{"formula": "Cu3AsS4", "sg": "Pmn21", "xc": "r2SCAN", "band centre from the valence band top (filled shells, S 3p) [eV]": -4.54}
{"formula": "PtNiB2", "sg": "#31", "case": "on the lattice of CoNiB2", "xc": "r2SCAN", "mean distance to the nearest neighbour [Å]": 1.888, "mean distance from the Pt site to its 7 nearest neighbours [Å]": 2.224}
{"formula": "LiIrB", "sg": "#70", "xc": "r2SCAN", "bulk modulus [GPa]": 173}
{"formula": "Ca5Sn2As6", "sg": "#55", "case": "H interstitial (H_i)", "xc": "r2SCAN+rVV10, against HSE06's band edges", "defect's deepest level, from the nearer band edge [eV]": 0.07, "defect's donor level, below the conduction-band bottom [eV]": 0.07, "defect's acceptor level, above the valence-band top [eV]": 0.73, "formation energy of interstitial H⁺ at the valence-band top [eV]": 0.76}
{"formula": "SrAl2SiO3N2", "sg": "#19", "case": "at 600 K", "xc": "r2SCAN", "lattice thermal conductivity within one 100 nm grain (a) [W/(m K)]": 2.0, "lattice thermal conductivity within one 100 nm grain (b) [W/(m K)]": 2.1, "lattice thermal conductivity within one 100 nm grain (c) [W/(m K)]": 1.7}
{"formula": "TbRhGe2", "sg": "#71", "xc": "r2SCAN", "absorption of a small sphere in water (400 to 700 nm) [μm²/μm³]": 14, "absorption of a small sphere in water (700 to 1350 nm) [μm²/μm³]": 6.6}
{"formula": "hexagonal close-packed argon", "case": "at 4 GPa", "xc": "PBEsol+D3(BJ)", "remark": "without LO-TO splitting", "top optical phonon [cm-1]": 166}
{"formula": "HfV2MoO10", "sg": "#31", "xc": "HSE06", "lattice constant a [Å]": 5.583, "lattice constant b [Å]": 11.93, "lattice constant c [Å]": 7.025}
{"formula": "Li2NpPuF8", "sg": "#82", "xc": "r2SCAN+U", "site moments (Np) [μB]": -3.49, "site moments (Pu) [μB]": 4.46}
{"formula": "BaSr3Bi4O12", "sg": "#1", "xc": "r2SCAN + spin-orbit coupling", "remark": "The undoped crystal's own electrons and holes change the coefficient by 10 μV/K or more up to 10¹⁸ per cm³ at 600 K and up to 10¹⁹ at 900 K, and the second set's often at heavier doping and lower temperature too. Those values, of which some even have their sign reversed, hang on the gap, and on giving electrons and holes the same relaxation time. r2SCAN usually makes a gap too narrow. HSE06 gives these bands a gap of 0.96 eV", "undoped conductivity over relaxation time (third, 300 K) [×10¹⁸ per Ω m s]": 4.9e-05, "undoped conductivity over relaxation time (third, 600 K) [×10¹⁸ per Ω m s]": 0.029, "undoped conductivity over relaxation time (third, 900 K) [×10¹⁸ per Ω m s]": 0.32}
{"formula": "Sc2Co5ZnB2", "sg": "P4/mbm", "xc": "r2SCAN", "energy of formation [eV/atom]": -0.38}
{"formula": "Cu2ZrS3", "sg": "#11", "xc": "r2SCAN+rVV10", "hole mass (along b) [m_e]": 0.43, "hole mass (at 19° from the normal to the ab plane) [m_e]": 7.8, "hole mass (at 19° from a) [m_e]": 27}
{"formula": "MnFeGa", "sg": "#62", "xc": "r2SCAN", "field gradient Vzz (Mn) [×10²¹ V/m²]": -2.06, "field gradient's asymmetry (Mn)": 0.92, "quadrupole coupling size (Mn) [MHz]": 16.4, "highest NQR line (Mn) [MHz]": 4.40, "field gradient Vzz (Fe) [×10²¹ V/m²]": 2.96, "field gradient's asymmetry (Fe)": 0.76}
{"formula": "a-(Al2O3)0.55(B2O3)0.45", "xc": "r2SCAN+rVV10", "remark": "a learned potential made the glass", "Cahill-Pohl minimum thermal conductivity at 300 K [W/(m K)]": 1.3, "Cahill-Pohl minimum thermal conductivity at high temperature [W/(m K)]": 1.7, "longitudinal speed of sound [km/s]": 7.00, "transverse speed of sound [km/s]": 3.89}
{"formula": "La2Ni3Zn", "sg": "#69", "xc": "r2SCAN", "reflectance (450 nm) [%]": 58, "reflectance (550 nm) [%]": 60, "reflectance (633 nm) [%]": 59, "reflectance (650 nm) [%]": 59}
{"formula": "C54-TiSi2(010)//Si(001) interface, S on Si site", "case": "1.35×10¹⁴ per cm²", "xc": "r2SCAN", "remark": "the contact is strongly strained; an idealized interface; this method failed its lab check", "energy relative to the main interface site (in place of Si, in the third atomic layer of C54-TiSi2) [eV]": 0.58, "energy relative to the main interface site (in place of Si, in the interior of C54-TiSi2) [eV]": 0.79}